Calculated properties

formula & symmetry & case & theory & remark & result \\
\hline
tetragonal strontium chromate (SrCrO4) & I41/a & La_Sr center, Δμ at the growth limit of lowest defect ΔHf & r²SCAN with HSE06 band edges & further charges may be stable & defect formation energy at mid-gap -0.90 eV \\
tetragonal Ca3ZnN2O & P4/mmm & - & MACE-MPA-0+D3(BJ) (machine-learned potential) & - & volume 15.1 Å3/atom \\
monoclinic Ni3Rh8 & C2/m & - & r2SCAN meta-GGA & - & Ni 3d partial density of states at the Fermi level per eV per Ni atom 1.05; Rh 4d partial density of states at the Fermi level per eV per Rh atom 1.22 \\
tetragonal Ga2GeSe & I-42d & N_Se center & r²SCAN with HSE06 band edges & - & (0/-1) level relative to the valence band maximum 0.03 eV; (0/-1) level's depth below the conduction band minimum 1.17 eV \\
rhombohedral ScIn2AlO6 & R3 & - & HSE06 hybrid DFT & - & high-frequency relative permittivity 3.92; refractive index 1.98; optical birefringence 0.059; below-bandgap Fresnel reflectance 0.108; electronic dipole polarizability 13.2 Å³ per formula unit \\
Sr2CaLa & P4mm & - & r2SCAN meta-GGA & - & N(EF) 0.77 per eV per atom \\
orthorhombic MoCrCoIr & Pmmm & - & r2SCAN meta-GGA & - & volume dependence of the magnetic moment, ∂ln m/∂ln V 3.23; inverse volume compressibility 206 GPa \\
amorphous Ti65Hf35 oxide & - & - & r²SCAN+rVV10 & a learned potential made the glass & harmonic vibrational heat capacity per unit mass at 500 K 0.525 J g⁻¹ K⁻¹; harmonic vibrational heat capacity per unit mass at 600 K 0.545 J g⁻¹ K⁻¹ \\
monoclinic PS2 & P21 & - & r²SCAN+rVV10 & - & electron effective mass along b 0.46 m0; electron effective mass at 5° from [101] 1.6 m0; electron effective mass at 8° from [10−1] 3.6 m0 \\
rhombohedral Hf2Mn3Fe & R-3m & - & GGA-PBEsol & - & volume 13.5 Å3/atom \\
monoclinic Rh2PtZn & Cm & - & r2SCAN meta-GGA & - & bandgap calculated with spin–orbit coupling (SOC) 0.00 eV \\
(30-31) D019 yttrium trialuminide surface & P63/mmc & - & r2SCAN meta-GGA & - & electron work function 3.81 eV \\
triclinic Ag2CdZn3Ga2S8 & P1 & - & r2SCAN meta-GGA & signs depend on the cell's orientation & piezoelectric strain constant d21 0.1 pC/N; piezoelectric strain constant d22 1.2 pC/N; piezoelectric strain constant d23 -1.5 pC/N; piezoelectric strain constant d24 0.6 pC/N; piezoelectric strain constant d25 0.0 pC/N; piezoelectric strain constant d26 -6.9 pC/N \\
triclinic KPb2TiBr8 & P-1 & - & r²SCAN+U+rVV10 & - & theoretical VBM–CBM gap 1.73 eV \\
orthorhombic GeB2S4 & Cccm & - & r2SCAN meta-GGA & - & energy above the convex hull 125 meV per atom; cohesive energy Ec 4.33 eV atom⁻¹; theoretical density 3.10 g/cm^3 \\
amorphous La65Si35 oxide & - & - & HSE06 hybrid DFT & a learned potential made the glass & theoretical Eg (with band tails) 5.370 eV \\